Q: What does r²SCAN give for LiMnCrF₆ (P3̄1c, #163)?
A: The volume of the unit cell (Z = 2) is 199.3 Å³ and the volume per atom is 11.07 Å³.

Q: What does PET-OMat-S (machine-learned potential) give for TiNbMn₃Fe (Cmc2₁, #36)?
A: The volume of the unit cell (Z = 4) is 307.6 Å³.

Task: estimate the vdW-DF result for GaAl₂P₂As (Imm2, #44).
Answer: volume of the unit cell 272.3 Å³, number of atoms in the cell 12 and volume per atom 22.69 Å³

Q: What does GFN1-xTB (tight binding) give for zincblende SnGe?
A: The volume of the unit cell is 226.2 Å³ and the number of formula units Z is 4.

Task: estimate the r²SCAN result for BaPd₅Ag₇ (Imm2, #44).
Answer: volume of the unit cell 479.7 Å³ and number of formula units Z 2

Task: estimate the GGA-PBE result for AlB2-type ZrB2 (P6/mmm).
Answer: volume of the unit cell (Z = 1) 30.84 Å³

Task: estimate the MACE-MPA-0+D3(BJ) (machine-learned potential) result for CaLa₂O₄ (Fd3̄m, #227).
Answer: volume of the unit cell (Z = 8) 1037 Å³ and volume per atom 18.51 Å³

Task: estimate the r2SCAN+rVV10 result for Y₃Bi₅Se₁₂ (Pm, #6).
Answer: volume of the unit cell 580.0 Å³, number of atoms in the cell 20 and volume per atom 29.00 Å³